DFT results

## monoclinic SrTeO<sub>3</sub> (space group C2/c), temperature: 300
r2SCAN results
fractional four-phonon contribution to the inverse lifetime of heat-carrying phonons at 300 K from Boltzmann transport theory at the r2SCAN level: 36.8 %
Λ at κ<sub>cum</sub>/κ<sub>L</sub> = 0.5 (r2SCAN phonon BTE, 300 K): 7.0 nm